Calculated properties

Compound & Symmetry & System & Functional & Remark & Result \\
\hline
hexagonal LaRu & P63/mmc & - & DFT-PBEsol & - & mean carrier speed at the Fermi energy 5.737 10⁵ m/s; arithmetic mean of the Voigt and Reuss shear moduli 24.55 GPa; Young's modulus E in the Hill approximation 67.77 GPa; elastic stiffness c11 115.3 GPa; elastic stiffness c12 77.89 GPa; elastic stiffness c13 64.71 GPa \\
cubic MgSn & Pm-3m & - & HSE03 & doubtful & mean carrier speed at the Fermi energy 15.23 10⁵ m/s \\
B2 AsSc & - & - & rSCAN & doubtful & mean carrier speed at the Fermi energy 3.084 10⁵ m/s \\
hexagonal SnTi & P63/mmc & - & rSCAN & doubtful & mean carrier speed at the Fermi energy 2.597 10⁵ m/s \\
β-ZrSi & Cmcm & - & DFT (LDA) & doubtful & mean carrier speed at the Fermi energy 4.716 10⁵ m/s \\
In2NAs & P3m1 & +3% biaxial strain in the (10-10) plane & DFT-r2SCAN & doubtful & mean carrier speed at the Fermi energy 3.960 10⁵ m/s \\
tetragonal MgRhSc2 & P4/mmm & in the MgSc2Co lattice & DFT-r2SCAN & doubtful & mean carrier speed at the Fermi energy 3.041 10⁵ m/s \\
tetragonal LaSnY2 & P4/mmm & - & DFT-PBEsol & doubtful & mean carrier speed at the Fermi energy 3.000 10⁵ m/s \\